DFT results

## Ba3Mg2Cu2As4 in P-3m1
r²SCAN results
unit cell volume (11 atoms): 285.0 Å³
volume per atom: 25.91 Å³

## C18H10N2S2 in Pmn21
r²SCAN+rVV10 results
cell volume (64 atoms): 665.6 Å³
volume per atom: 10.40 Å³

## Pt6GaSn in P4/mmm
PET-OMat-S (machine-learned potential) results
cell volume V: 128.1 Å³
number of formula units Z: 1
volume per atom: 16.01 Å³

## Cd4HgSSe4 in R3m
GGA-PBEsol results
conventional cell volume (hexagonal axes): 830.3 Å³
number of formula units Z: 3
volume per atom: 27.68 Å³

## BaAu5In2 in Pnma
r²SCAN results
cell volume V (32 atoms): 733.4 Å³

## CaRhZn in Imma
r²SCAN results
volume of the unit cell: 215.0 Å³
number of formula units Z: 4

## CsYIn2I6 in R3
MACE-MPA-0 (machine-learned potential) results
unit cell volume (hexagonal axes): 1592 Å³
number of formula units Z: 3
volume per atom: 53.06 Å³

## MnAt2 in C2/m
r²SCAN+D3(BJ) results
unit-cell volume (Z = 2): 218.6 Å³

## RaSb2O6 in P-31m
HSE results
cell volume: 147.4 Å³
number of formula units Z: 1

## Cu2HfO3 in C2
r²SCAN results
unit cell volume: 1734 Å³
number of formula units Z: 24

## SiGe5C4 in Cm
PET-OMat-S (machine-learned potential) results
volume of the conventional unit cell: 270.5 Å³
number of atoms in the cell: 20

## Tl2PdCr2S6 in C2/m
r²SCAN results
unit cell volume (Z = 2): 482.7 Å³

## GaTeCl in Pnnm
GGA-PBE results
unit-cell volume (Z = 4): 397.8 Å³
volume per atom: 33.15 Å³

## MgZrCd in P4/nmm
r²SCAN results
conventional cell volume (6 atoms): 130.1 Å³

## SrAuPtSi2 in I-4m2
WC results
unit cell volume: 189.5 Å³
number of formula units Z: 2
volume per atom: 18.95 Å³

## CdClI in P-1
PBEsol+D3 results
volume of the conventional unit cell: 166.3 Å³
number of formula units Z: 2
volume per atom: 27.71 Å³

## Cr2Pd4Ge in I4/mmm
GGA-PBE results
cell volume (14 atoms): 219.0 Å³

## Sc2BiSe in R-3m
MS-B86bl results
volume of the conventional unit cell (hexagonal axes, Z = 3): 285.6 Å³

## Bi3Sb2Se in P-3m1
GGA-PBEsol results
unit cell volume: 179.3 Å³
number of formula units Z: 1

## Li3Rh2Zn4 in P-3m1
BEEF-vdW results
volume of the conventional unit cell: 127.3 Å³
number of formula units Z: 1

## SrCd2Sb2 in P-3m1
r²SCAN+D3 results
conventional cell volume (5 atoms): 150.6 Å³
volume per atom: 30.11 Å³

## LiRhGa2 in Fm-3m
GGA-PBE results
unit cell volume: 224.5 Å³
number of atoms in the cell: 16
volume per atom: 14.03 Å³

## RbLaRu2O6 in R32
r²SCAN results
cell volume V (hexagonal axes, 30 atoms): 371.1 Å³

## DyTcFe in Imma
r²SCAN results
unit cell volume: 209.4 Å³
number of formula units Z: 4

## Ru3Si in Fm-3m
AM05 results
volume of the conventional unit cell: 210.3 Å³
number of formula units Z: 4

## TiGe in P213
HSE12 results
conventional cell volume: 128.0 Å³
number of formula units Z: 4

## ZrNb3CN3 in Amm2
TM results
conventional cell volume: 179.0 Å³
number of formula units Z: 2

## Cd4ZnSe4S in P1
GGA-PBEsol results
unit-cell volume: 262.2 Å³
number of atoms in the cell: 10

## AuCu2 in P-3m1
EAM (force field) results
volume of the conventional unit cell: 41.83 Å³
number of formula units Z: 1

## ZrTiCo2Cu2In2 in P-4m2
HSE results
unit cell volume: 119.6 Å³
number of formula units Z: 1

## Pt3ZnSb2 in Cmcm
GGA-PBEsol results
unit cell volume: 457.8 Å³
number of atoms in the cell: 24

## Ni4PtAl5 in P4/mmm
GGA-PBEsol results
volume of the conventional unit cell (10 atoms): 122.5 Å³